1. OsSi in Pm-3m: PET-OMAD-S (machine-learned potential) volume of the unit cell 25.26 Å³, number of atoms in the cell 2, volume per atom 12.63 Å³
2. SnZrSr2O6 in P4/mmm: DFT (PBEsol) volume of the unit cell 136.9 Å³, number of atoms in the cell 10
3. Ru4Ba2Ge2AsP in Amm2: DFT (PBEsol) volume of the unit cell (20 atoms) 399.5 Å³
4. Ta5Ge3 in I4/mcm: OFR2 volume of the unit cell 521.3 Å³, number of formula units Z 4, volume per atom 16.29 Å³